Simulation summary

Crystal & Symmetry & Case & Method & Remark & Binding energy (positive if they attract) (Cl_C(0) + C_i(-1) → Cl_C–C_i(-1)) [eV] \\
\hline
4H-SiC & P63mc & Cl on C's site next to interstitial C & HSE06 & Cl_C–C_i(-1) has rearranged away from the named sites & 3.58 \\